First-principles data

## Sc8Cu2Ga in C2/m
r2SCAN results
remark: metallic, and in good metals electrons carry most of the heat
bulk over shear modulus: 2.04
longitudinal sound speed: 5.26 km/s
transverse sound speed: 2.86 km/s
mean sound speed: 3.20 km/s
Debye temperature: 345 K
minimum lattice thermal conductivity: 0.80 W/(m K)

## pyrochlore La2Hf2O7 in Fd-3m, electrons
r²SCAN + spin-orbit coupling results
Seebeck coefficient at 900 K (doping 1e+18 per cm³): -834 μV/K
Seebeck coefficient at 900 K (doping 1e+19 per cm³): -635 μV/K
Seebeck coefficient at 900 K (doping 1e+20 per cm³): -436 μV/K
Seebeck coefficient at 900 K (doping 1e+21 per cm³): -234 μV/K

## YScSe2 in R3m
PBEsol results
formation energy: -1.78 eV per atom

## TlDyTe2 in R-3m, at 300 K
r²SCAN+rVV10 results
median free path (heat carriers): 17 nm
median speed (heat carriers): 1.4 km/s
median lifetime (heat carriers): 11 ps

## USnTe in P4/nmm
r²SCAN+rVV10 results
net magnetic moment: 0.00 μB per atom

## LiGeBO4 in I-4, at 300 K
r2SCAN results
lattice thermal conductivity (a): 22 W/(m K)
lattice thermal conductivity (b): 22 W/(m K)
lattice thermal conductivity (c): 22 W/(m K)

## GaN, complex formed by a P dopant on a N site and a Sc dopant on a Ga site
HSE06 results
remark: P_N–Sc_Ga(+6) can rearrange into a lower defect; P_N–Sc_Ga(+6) may not be converged
metastable transition level above valence band (+6/+5): 0.46 eV
metastable transition level below conduction band (+6/+5): 2.74 eV

## Pb3Te2Cl2 in C2/m
r²SCAN+rVV10 results
volume: 35.0 Å³ per atom

## YZrO2N in Ibca
r2SCAN results
cohesive energy: 7.11 eV/atom

## Cu2ZnSn0.875Ge0.125S4 in I-4, random solid solution
r2SCAN results
mean nearest neighbour distances (Sn–S): 2.44 Å
mean nearest neighbour distances (Ge–S): 2.27 Å

## La2Ir9B6 in P6/mmm
r2SCAN results
formation energy: -0.66 eV per atom

## AcMgHgH in P4/nmm
r2SCAN results
permittivity at 633 nm (ε1): 6.9
permittivity at 633 nm (ε2): 18

## RhCuAl2 in P4/mmm
r2SCAN results
states at the Fermi level per eV per atom of its element (Rh 4d): 0.52
states at the Fermi level per eV per atom of its element (Cu 3d): 0.089
states at the Fermi level per eV per atom of its element (Al 3p): 0.25

## HfFe2B2 in I4/mmm, +0.75% biaxial strain in the (001) plane
PBEsol+DMFT results
largest lasting moment of a d shell in the paramagnet: 0.750 μB
largest instantaneous moment of a d shell: 1.878 μB
mass enhancement of the quasiparticles: 1.891

## BaRh3Al2 in P6/mmm
SevenNet-0 (machine-learned potential) results
lowest optical phonon at the zone centre (negative if imaginary): 44.67 cm⁻¹

## Li2Pt6Ru3IrO12 in P312
r2SCAN results
formation energy: -0.95 eV per atom